crystal  space group  functional  result
Mn$_{2}$Ir  Fd$\bar{3}$m  PBEsol  unit-cell volume (Z = 8) 278.7 Å³
In$_{5}$GeSe$_{2}$S$_{2}$  C2/m  PET-OMat-S (machine-learned potential)  unit-cell volume 486.2 Å³; number of atoms in the cell 20
ScZr$_{3}$C  Pm$\bar{3}$m  PET-OMAD-S (machine-learned potential)  unit cell volume (Z = 1) 95.88 Å³
Th$_{5}$AsP$_{3}$  Cm  HSE06  volume of the unit cell 493.4 Å³; number of formula units Z 2